Computed values

Formula	Space group	System	Theory	Remark	Result
trigonal Mn₂Ni₃Zn	P-3m1, No. 164	-	PET-OMat-S (machine-learned potential)	-	polycrystalline shear modulus in the Voigt-Reuss-Hill approximation 38.90 GPa; Hill-averaged Young's modulus 108.2 GPa; single-crystal elastic constant C11 279.2 GPa; single-crystal elastic constant C12 127.2 GPa; single-crystal elastic constant C13 90.50 GPa; single-crystal elastic constant C33 311.9 GPa
monoclinic Ta₄Mo₂C₅	C2, No. 5	-	PET-MAD-S 1.6 (machine-learned potential)	-	polycrystalline shear modulus in the Voigt-Reuss-Hill approximation 99.59 GPa; Hill-averaged Young's modulus 256.8 GPa; maximum zone-centre vibrational frequency of the computational cell 674.2 cm^-1; mixing energy relative to Mo₆C₅ and Ta₆C₅ in the C2/m structure 7.442 meV per atom; νH 0.289; longitudinal sound speed in the polycrystalline material 5.179 km/s
trigonal Ag₂Cu₇	P-31m, No. 162	with the lattice vectors of Ni₂Cu₇	SevenNet-l3i5 (machine-learned potential)	-	polycrystalline shear modulus in the Voigt-Reuss-Hill approximation 56.76 GPa; Hill-averaged Young's modulus 160.7 GPa; single-crystal elastic constant C11 474.5 GPa; single-crystal elastic constant C12 313.9 GPa; single-crystal elastic constant C13 224.1 GPa; single-crystal elastic constant C33 412.8 GPa
SrCoPdGa	P21/m	2 + 2 superlattice	MACE-MPA-0 (machine-learned potential)	-	polycrystalline shear modulus in the Voigt-Reuss-Hill approximation 19.50 GPa; Hill-averaged Young's modulus 50.36 GPa; νH 0.292; longitudinal sound speed in the polycrystalline material 3.278 km/s; transverse sound velocity vt of the polycrystalline aggregate 1.778 km/s; Debye temperature from elastic wave velocities 211.7 K
Hf3Pt2Au	P4/mmm	-	PET-OMat-S (machine-learned potential)	-	polycrystalline shear modulus in the Voigt-Reuss-Hill approximation 26.95 GPa; Hill-averaged Young's modulus 76.64 GPa; single-crystal elastic constant C11 191.3 GPa; single-crystal elastic constant C12 151.6 GPa; single-crystal elastic constant C13 152.6 GPa; single-crystal elastic constant C33 181.5 GPa
rhombohedral Pb₃MgPtTe₅	R3m, No. 160	-	PET-OMat-S (machine-learned potential)	-	polycrystalline shear modulus in the Voigt-Reuss-Hill approximation 14.76 GPa; Hill-averaged Young's modulus 40.01 GPa; single-crystal elastic constant C11 63.15 GPa; single-crystal elastic constant C12 36.84 GPa; single-crystal elastic constant C13 39.73 GPa; single-crystal elastic constant C33 56.03 GPa
RbVOBr2Cl2	C2	-	PBEsol	-	polycrystalline shear modulus in the Voigt-Reuss-Hill approximation 3.93 GPa; Hill-averaged Young's modulus 9.88 GPa; maximum zone-centre vibrational frequency of the computational cell 1025 cm^-1; mixing energy relative to RbVOBr₄ and RbVOCl₄ in the C2 structure 3.544 meV per atom; νH 0.257; longitudinal sound speed in the polycrystalline material 1.908 km/s
triclinic CoSnCl₅F	P1, No. 1	-	PBEsol	-	polycrystalline shear modulus in the Voigt-Reuss-Hill approximation 20.52 GPa; Hill-averaged Young's modulus 50.59 GPa; maximum zone-centre vibrational frequency of the computational cell 385.0 cm^-1; highest spin moment of any atom 2.436 μB; mixing energy relative to CoSnF₆ and CoSnCl₆ in the R-3 structure 31.75 meV per atom; νH 0.232
GaAlPSb	P-4m2	-	PBEsol	-	polycrystalline shear modulus in the Voigt-Reuss-Hill approximation 37.19 GPa; Hill-averaged Young's modulus 93.95 GPa; single-crystal elastic constant C11 124.0 GPa; single-crystal elastic constant C12 25.90 GPa; single-crystal elastic constant C13 48.30 GPa
hexagonal Hf₂Co₃Ge	P6₃/mmc, No. 194	-	SevenNet-0 (machine-learned potential)	-	polycrystalline shear modulus in the Voigt-Reuss-Hill approximation 57.66 GPa; Hill-averaged Young's modulus 157.0 GPa; single-crystal elastic constant C11 262.6 GPa; single-crystal elastic constant C12 134.2 GPa; single-crystal elastic constant C13 149.2 GPa; single-crystal elastic constant C33 324.8 GPa
Sn4Ge7C5	Pm	-	PET-OMat-S (machine-learned potential)	-	polycrystalline shear modulus in the Voigt-Reuss-Hill approximation 19.35 GPa; Hill-averaged Young's modulus 51.19 GPa; νH 0.323; longitudinal sound speed in the polycrystalline material 3.613 km/s; transverse sound velocity vt of the polycrystalline aggregate 1.847 km/s; Debye temperature from elastic wave velocities 230.5 K
monoclinic Pb₄Cd₂SeS₃Te₂	Cm, No. 8	-	MACE-MPA-0 (machine-learned potential)	-	polycrystalline shear modulus in the Voigt-Reuss-Hill approximation 15.38 GPa; Hill-averaged Young's modulus 41.32 GPa; maximum zone-centre vibrational frequency of the computational cell 216.4 cm^-1; mixing energy relative to Pb₂CdSe₂Te and Pb₂CdS₂Te in the P3m1 structure 2.142 meV per atom; νH 0.343; longitudinal sound speed in the polycrystalline material 2.969 km/s
tetragonal Ni₅Cu₂Sn	I4/mmm, No. 139	-	SevenNet-0 (machine-learned potential)	-	polycrystalline shear modulus in the Voigt-Reuss-Hill approximation 55.12 GPa; Hill-averaged Young's modulus 149.7 GPa; single-crystal elastic constant C11 229.8 GPa; single-crystal elastic constant C12 140.3 GPa; single-crystal elastic constant C13 157.7 GPa; single-crystal elastic constant C33 213.3 GPa
orthorhombic CdTiAlGa	Pmmm, No. 47	periodic 1/1 multilayer	MACE-MPA-0 (machine-learned potential)	-	polycrystalline shear modulus in the Voigt-Reuss-Hill approximation 56.72 GPa; Hill-averaged Young's modulus 142.8 GPa; maximum zone-centre vibrational frequency of the computational cell 261.8 cm^-1; νH 0.259; longitudinal sound speed in the polycrystalline material 5.243 km/s; transverse sound velocity vt of the polycrystalline aggregate 2.989 km/s
Ca2GaAl2	C2/m	-	PET-OMat-S (machine-learned potential)	-	polycrystalline shear modulus in the Voigt-Reuss-Hill approximation 27.18 GPa; Hill-averaged Young's modulus 67.39 GPa; νH 0.240; longitudinal sound speed in the polycrystalline material 5.353 km/s; transverse sound velocity vt of the polycrystalline aggregate 3.131 km/s; Debye temperature from elastic wave velocities 356.3 K
orthorhombic Ba₂IrCuCd₄	Amm2, No. 38	-	PET-MAD-S 1.6 (machine-learned potential)	-	polycrystalline shear modulus in the Voigt-Reuss-Hill approximation 18.29 GPa; Hill-averaged Young's modulus 47.24 GPa; νH 0.292; longitudinal sound speed in the polycrystalline material 2.797 km/s; transverse sound velocity vt of the polycrystalline aggregate 1.517 km/s; Debye temperature from elastic wave velocities 171.0 K
tetragonal Zr₄FeAg	P4/mcc, No. 124	-	EAM (force field)	doubtful: it relaxed to a cell whose proportions differ from the given one's by over 8%	polycrystalline shear modulus in the Voigt-Reuss-Hill approximation 21.94 GPa; Hill-averaged Young's modulus 61.74 GPa; single-crystal elastic constant C11 126.2 GPa; single-crystal elastic constant C12 117.3 GPa; single-crystal elastic constant C13 89.24 GPa; single-crystal elastic constant C33 155.1 GPa
monoclinic Ba₂Zn₃Al	Cm, No. 8	-	PET-MAD-S 1.6 (machine-learned potential)	-	polycrystalline shear modulus in the Voigt-Reuss-Hill approximation 11.95 GPa; Hill-averaged Young's modulus 31.51 GPa; νH 0.318; longitudinal sound speed in the polycrystalline material 2.970 km/s; transverse sound velocity vt of the polycrystalline aggregate 1.535 km/s; Debye temperature from elastic wave velocities 170.2 K
orthorhombic TaWCo₆	Pmm2, No. 25	-	PET-OMat-S (machine-learned potential)	-	polycrystalline shear modulus in the Voigt-Reuss-Hill approximation 111.4 GPa; Hill-averaged Young's modulus 289.0 GPa; νH 0.297; longitudinal sound speed in the polycrystalline material 5.543 km/s; transverse sound velocity vt of the polycrystalline aggregate 2.978 km/s; Debye temperature from elastic wave velocities 434.0 K
monoclinic BaPbHgO₂Cl₂	Cm, No. 8	-	MACE-MPA-0 (machine-learned potential)	-	polycrystalline shear modulus in the Voigt-Reuss-Hill approximation 11.90 GPa; Hill-averaged Young's modulus 31.46 GPa; νH 0.322; longitudinal sound speed in the polycrystalline material 2.707 km/s; transverse sound velocity vt of the polycrystalline aggregate 1.388 km/s; Debye temperature from elastic wave velocities 158.6 K
ZnSiO3	R3c	-	rigid-ion Morse (force field)	-	polycrystalline shear modulus in the Voigt-Reuss-Hill approximation 74.97 GPa; Hill-averaged Young's modulus 198.7 GPa; single-crystal elastic constant C11 406.2 GPa; single-crystal elastic constant C12 166.5 GPa; single-crystal elastic constant C13 73.28 GPa; single-crystal elastic constant C33 309.4 GPa
hexagonal lithium phosphide	P6₃/mmc, No. 194	-	PET-OMAD-S (machine-learned potential)	-	polycrystalline shear modulus in the Voigt-Reuss-Hill approximation 34.18 GPa; Hill-averaged Young's modulus 79.71 GPa; single-crystal elastic constant C11 98.85 GPa; single-crystal elastic constant C12 21.87 GPa; single-crystal elastic constant C13 1.82 GPa; single-crystal elastic constant C33 109.7 GPa
Ba4S3O	P-43m	-	BEEF-vdW	-	polycrystalline shear modulus in the Voigt-Reuss-Hill approximation 4.90 GPa; Hill-averaged Young's modulus 13.96 GPa; maximum zone-centre vibrational frequency of the computational cell 263.8 cm^-1; mixing energy relative to BaO and BaS in the F-43m structure 27.88 meV per atom; νH 0.424; longitudinal sound speed in the polycrystalline material 3.251 km/s
tetragonal gold(III) phosphate	I-4, No. 82	-	MACE-MPA-0 (machine-learned potential)	-	polycrystalline shear modulus in the Voigt-Reuss-Hill approximation 37.67 GPa; Hill-averaged Young's modulus 90.51 GPa; single-crystal elastic constant C11 177.4 GPa; single-crystal elastic constant C12 -35.97 GPa; single-crystal elastic constant C13 33.51 GPa; single-crystal elastic constant C33 58.01 GPa